First-principles data

We ran DFT-r2SCAN on the SbTi₃ (100) surface in Pm-3n, no. 223 (a half-occupied layer of Ti termination above Ti₂Sb) and found that its surface energy is 1.64 J/m².
We ran DFT-r2SCAN on BaGa₆Pd₄ in P-6m2, no. 187 and found that its unscreened plasma energy of free electrons is 5.01 eV, its least unscreened plasma energy over polarisations is 4.00 eV, its lowest plasmon is 12.66 eV, its plasmonic quality −ε1/ε2 at 633 nm is 0.88, its sunlight absorbed by an opaque piece is 30 % and its daylight through a 10 nm film is 30 %.